{"compound": "La3ScO", "space_group": "No. 221", "method": "PBEsol, quasi-harmonic to first order, at constant pressure, with the electrons' part, if any", "PBEsol specific heat at constant pressure at 300 K [J/(mol K)]": 122.5}